Computed values

| Crystal | Symmetry | Case | Method | Remark | ΔH<sub>sol</sub> (elemental solute reference) [eV] |
|---|---|---|---|---|---|
| YPd5Al2 | I4/mmm | dilute Ni solute | DFT-r2SCAN | it replaces Pd; with a chemical potential of -0.94 eV for the replaced atom | -0.02 |